Computed values

elemental tantalum (Im-3m, No. 229) was studied in r2SCAN, where its unit cell volume equals 36.33 Å³ and its number of atoms in the cell equals 2.
FeIn2Se3S (P1) was studied in r2SCAN+rVV10, where its conventional cell volume equals 708.4 Å³, its number of atoms in the cell equals 28 and its volume per atom equals 25.30 Å³.
Within WC, ZrTaC2 (P-6, No. 174) is found to have a volume of the unit cell of 157.9 Å³ and a number of atoms in the cell of 12.
MnNiTb2O6 (P21/c, No. 14) was studied in r2SCAN+U, where its cell volume equals 218.0 Å³ and its number of atoms in the cell equals 20.
Ta2PtTe6 (C2/m, No. 12) was studied in r2SCAN+rVV10, where its volume of the conventional unit cell equals 494.4 Å³ and its number of atoms in the cell equals 18.
Sc2MgGeO6 (P-6m2, No. 187) was studied in HSE06, where its cell volume equals 111.4 Å³ and its number of formula units Z equals 1.
Within HSE06+D3, GaSBr (Pmn21, No. 31) is found to have a unit cell volume (Z = 2) of 149.0 Å³.
Within MS2, wurtzite InP (P63mc) is found to have a unit cell volume (Z = 2) of 102.9 Å³ and a volume per atom of 25.73 Å³.
SnSi7 (P3m1, No. 156) was studied in PBEsol, where its unit cell volume equals 172.2 Å³ and its number of formula units Z equals 1.
Within r2SCAN+D3(BJ), lithium hexachlorohafnate (R-3, No. 148) is found to have a unit cell volume (hexagonal axes, Z = 3) of 600.1 Å³ and a volume per atom of 22.23 Å³.
Tutton salt Rb2Mn(SeO4)2·6H2O was studied in r2SCAN+U, where its unit-cell volume (62 atoms) equals 737.8 Å³.
Within r2SCAN, B1 zirconium(III) nitride is found to have a cell volume V (Z = 4) of 96.56 Å³.
Within PBE, A15 V3Ge (Pm-3n) is found to have a unit cell volume of 108.5 Å³ and a number of formula units Z of 2.
Within PBE, MgZn3O4 (P3m1) is found to have a volume of the unit cell of 98.77 Å³ and a number of formula units Z of 1.
Within r2SCAN, Si2Ge3C (Cm) is found to have a conventional cell volume (Z = 2) of 209.1 Å³ and a volume per atom of 17.43 Å³.
Within r2SCAN+rVV10, ThSi2-type ytterbium disilicide is found to have a volume of the conventional unit cell of 222.1 Å³, a number of formula units Z of 4 and a volume per atom of 18.51 Å³.
Within PBEsol, Ir4PtAl5 (P4/mmm) is found to have a unit cell volume of 135.9 Å³ and a number of atoms in the cell of 10.
AlAu5 (P4/mmm, No. 123) was studied in PBEsol, where its cell volume V (6 atoms) equals 99.86 Å³.
Within LDA, AlYBN3 (P3m1, No. 156) is found to have a unit cell volume (6 atoms) of 64.88 Å³.
Within PBEsol, thallium hafnium bromide (C2/m, No. 12) is found to have a unit cell volume (18 atoms) of 567.3 Å³.
Within PBEsol, VFeLa2S6 (Fm-3m, No. 225) is found to have a volume of the conventional unit cell of 748.4 Å³ and a number of formula units Z of 4.
Within MACE-MPA-0 (machine-learned potential), CdHgZn2Se4 (P-42m) is found to have a conventional cell volume of 215.7 Å³ and a number of formula units Z of 1.
Within r2SCAN, Ag2SiTe3 (Cm) is found to have a volume of the conventional unit cell of 366.2 Å³ and a number of formula units Z of 2.
Within PBEsol, MoZrTi2C4 (C2/m, No. 12) is found to have a volume of the conventional unit cell (Z = 2) of 169.5 Å³ and a volume per atom of 10.59 Å³.
S6NH3 (P1, No. 1) was studied in rev-vdW-DF2, where its unit cell volume equals 177.5 Å³ and its number of atoms in the cell equals 10.
Within EAM (force field), Al5Ni2Ti (P2/m, No. 10) is found to have a unit cell volume (Z = 1) of 123.6 Å³.
MgCu2SiTeSe3 (Cm, No. 8) was studied in r2SCAN+rVV10, where its unit cell volume (Z = 2) equals 368.0 Å³.
Within SCAN, AlGaInSb3 (P3m1, No. 156) is found to have a cell volume (Z = 1) of 185.3 Å³ and a volume per atom of 30.88 Å³.
Within SG4, AgPdZr (I4mm, No. 107) is found to have a unit-cell volume (6 atoms) of 105.0 Å³ and a volume per atom of 17.50 Å³.
Within r2SCAN, MoMg3O6 (R3, No. 146) is found to have a unit cell volume (hexagonal axes) of 314.1 Å³ and a number of atoms in the cell of 30.
Within r2SCAN, Mg4SiS6 (Cc) is found to have a conventional cell volume (44 atoms) of 946.0 Å³.
Within r2SCAN+rVV10, BiSnTe (P4/nmm) is found to have a conventional cell volume (Z = 2) of 192.1 Å³ and a volume per atom of 32.01 Å³.